Calculated properties

compound  theory  remark  result
film of BaZrO<sub>3</sub>(100) (Pm-3m) on LaSeF(10-10) (P6<sub>3</sub>/mmc)  r²SCAN+rVV10  -  work of separation 0.937 J m-2; closest atomic contact across the interface 2.39 Å; interfacial dipole -1.43 eV
film of VNi<sub>3</sub>(101) (I4/mmm) on TbHg(100) (Pm-3m)  r²SCAN+rVV10  -  work of separation 4.41 J m-2; closest atomic contact across the interface 2.57 Å; work function difference (VNi<sub>3</sub> minus TbHg) 1.33 eV
film of ZrSiS(001) (P4/nmm) on Nb<sub>3</sub>Se<sub>4</sub>(11-20) (P6<sub>3</sub>/m)  r²SCAN+rVV10  -  work of separation 0.52 J m-2; closest atomic contact across the interface 2.60 Å; work function difference (ZrSiS minus Nb<sub>3</sub>Se<sub>4</sub>) 0.06 eV
film of AgAlSe<sub>2</sub>(110) (I-42d) on ZrSe<sub>2</sub>(0001) (P-3m1)  r²SCAN+rVV10  -  work of separation 0.21 J m-2; closest atomic contact across the interface 3.42 Å; interfacial dipole -0.07 eV
V(110)/Al-terminated Ti<sub>2</sub>AlN(0001) stack  r²SCAN+rVV10  -  work of separation 3.98 J m-2; effective work of adhesion min(W<sub>sep</sub>, 2γ_metal) 3.98 J m-2; Young contact angle θ<sub>Y</sub> 68.9 deg; interfacial separation 2.18 Å
film of Ca<sub>2</sub>SnO<sub>4</sub>(010) (Pbam) on ZnO(0001)B (P6<sub>3</sub>mc), lattice match 2  r²SCAN+rVV10  -  work of separation 2.38 J m-2; closest atomic contact across the interface 1.98 Å
film of In(101) (I4/mmm) on AlTi<sub>4</sub>N<sub>3</sub>(0001) (P6<sub>3</sub>/mmc)  r²SCAN+rVV10  -  work of separation 3.10 J m-2; closest atomic contact across the interface 2.81 Å; work function difference (In minus AlTi<sub>4</sub>N<sub>3</sub>) -0.934 eV
Fm-3m Al(100) on Fm-3m RbF(100)  r²SCAN+rVV10  this method failed a lab check: work of separation  work of separation 0.210 J m-2
film of SrF<sub>2</sub>(110) (Fm-3m) on La<sub>2</sub>O<sub>3</sub>(110) (Ia-3)  r²SCAN+rVV10  -  work of separation 1.58 J m-2; closest atomic contact across the interface 2.42 Å; interfacial dipole 0.133 eV
film of ScAl<sub>3</sub>(100) (Pm-3m) on Ba<sub>2</sub>PdF<sub>6</sub>(100) (Cmce)  r²SCAN+rVV10  this method failed a lab check: work of separation  work of separation 1.48 J m-2
film of PtS<sub>2</sub>(0001) (P-3m1) on Cu<sub>2</sub>CdSiTe<sub>4</sub>(001) (I-42m)  r²SCAN+rVV10  -  work of separation 0.410 J m-2; closest atomic contact across the interface 2.22 Å; interfacial dipole 0.440 eV
film of AgAlTe<sub>2</sub>(101) (I-42d) on InGaSb<sub>2</sub>(100) (P-4m2) [zincblende (110)]  r²SCAN+rVV10  -  work of separation 0.52 J m-2; closest atomic contact across the interface 2.70 Å; interfacial dipole 0.30 eV
P-3m1 BaMg2Sb2(10-11) on Pbcn AlTaO4(010)  r²SCAN+rVV10  -  work of separation 0.99 J m-2; closest atomic contact across the interface 1.96 Å; interfacial dipole -0.22 eV
I4/mmm Hf3Te2(001) on Pm-3m NiAl(110)  r²SCAN+rVV10  -  work of separation 0.480 J m-2; closest atomic contact across the interface 3.01 Å; work function difference (Hf<sub>3</sub>Te<sub>2</sub> minus NiAl) -0.788 eV
film of GaS(0001) (P6<sub>3</sub>/mmc) on ThCu<sub>2</sub>P<sub>2</sub>(0001) (P-3m1)  r²SCAN+rVV10  -  work of separation 0.393 J m-2; closest atomic contact across the interface 2.57 Å; interfacial dipole -0.404 eV
Pnma LaYO3(100) on I-42d CuAlTe2(110)  r²SCAN+rVV10  -  work of separation 1.45 J m-2; closest atomic contact across the interface 1.73 Å; interfacial dipole -1.46 eV